Calculated properties

Task: estimate the PBEsol+DMFT result for Sc3Mn2IrGe3 (space group Amm2).
Answer: highest long-lived on-site d-electron moment in the paramagnetic (PM) phase 3.079 μ_B and instantaneous d-shell moment (maximum over sites) 3.341 μ_B

Q: What does PBEsol+DMFT give for Ti4Cr4C3N (space group I4mm)?
A: The highest long-lived on-site d-electron moment in the paramagnetic (PM) phase is 0.258 μ_B, the instantaneous d-shell moment (maximum over sites) is 1.961 μ_B and the effective mass enhancement is 1.236.

Task: estimate the PBEsol+DMFT result for Pd6AlIn (space group Fm-3m).
Answer: highest long-lived on-site d-electron moment in the paramagnetic (PM) phase 0.034 μ_B, instantaneous d-shell moment (maximum over sites) 0.681 μ_B and effective mass enhancement 1.059

Task: estimate the PBEsol+DMFT result for Mn3FeZn2Al2 (space group Fmmm, orthorhombic).
Answer: highest long-lived on-site d-electron moment in the paramagnetic (PM) phase 2.670 μ_B and instantaneous d-shell moment (maximum over sites) 3.026 μ_B

Task: estimate the PBEsol+DMFT result for the (0001) surface of Pd3AuSb8 (space group R-3) (3.8 Å film).
Answer: highest long-lived on-site d-electron moment in the paramagnetic (PM) phase 0.015 μ_B, instantaneous d-shell moment (maximum over sites) 0.690 μ_B and effective mass enhancement 1.002

Q: What does PBEsol+DMFT give for an Ag-for-Al substitution (next to 10 Al and 2 Mo) in MoAl5 (space group C2/c, monoclinic) (on 1 of 30 sublattice sites)?
A: The highest long-lived on-site d-electron moment in the paramagnetic (PM) phase is 0.085 μ_B and the instantaneous d-shell moment (maximum over sites) is 1.729 μ_B.

Task: estimate the PBEsol+DMFT result for a neutral Ge vacancy (site 3 of 4) in Y3Mn2Ge7 (space group P2/m) (24-atom cell).
Answer: highest long-lived on-site d-electron moment in the paramagnetic (PM) phase 1.562 μ_B and instantaneous d-shell moment (maximum over sites) 2.472 μ_B

Q: What does PBEsol+DMFT give for BaSrLa2Ti4O12 (space group I4/mmm, tetragonal)?
A: The highest long-lived on-site d-electron moment in the paramagnetic (PM) phase is 0.176 μ_B, the instantaneous d-shell moment (maximum over sites) is 1.262 μ_B and the effective mass enhancement is 1.373.

Q: What does PBEsol+DMFT give for V3AuN (space group Pm-3m, cubic)?
A: The highest long-lived on-site d-electron moment in the paramagnetic (PM) phase is 0.477 μ_B, the instantaneous d-shell moment (maximum over sites) is 1.933 μ_B and the effective mass enhancement is 1.575.

Task: estimate the PBEsol+DMFT result for RhNiAg4 (space group Pmmm, orthorhombic).
Answer: highest long-lived on-site d-electron moment in the paramagnetic (PM) phase 0.604 μ_B and instantaneous d-shell moment (maximum over sites) 1.163 μ_B

Q: What does PBEsol+DMFT give for Ba4CuAgAu2O8 (space group I4/mmm, tetragonal)?
A: The highest long-lived on-site d-electron moment in the paramagnetic (PM) phase is 0.087 μ_B, the instantaneous d-shell moment (maximum over sites) is 0.793 μ_B and the effective mass enhancement is 1.014.

Q: What does PBEsol+DMFT give for a Mn-for-Cu substitution in chalcopyrite copper indium telluride (on 1 of 10 sublattice sites)?
A: The highest long-lived on-site d-electron moment in the paramagnetic (PM) phase is 4.792 μ_B and the instantaneous d-shell moment (maximum over sites) is 4.816 μ_B.